DFT results

cubic Si3Sn [Pm-3m, No. 221] was studied in r2SCAN, where its unit-cell volume equals 72.45 Å³ and its number of formula units Z equals 1.
monoclinic Ca3Al8RhO16 [Cm, No. 8] was studied in r2SCAN, where its conventional cell volume (56 atoms) equals 572.3 Å³.
Within r2SCAN, orthorhombic PrBO3 [Pnma, No. 62] is found to have a cell volume V (20 atoms) of 240.6 Å³ and a volume per atom of 12.03 Å³.
VHf [Pm-3m] was studied in CHGNet 0.3.0 (machine-learned potential) (remark: not the ground state), where its unit cell volume (Z = 1) equals 35.71 Å³.